r2SCAN run on La3P2Se (space group No. 12) finished: density ρ = 5.501 g/cm³, mean distance to the closest neighbouring atom = 2.996 Å, average distance between Se and its 6 nearest neighbours = 3.090 Å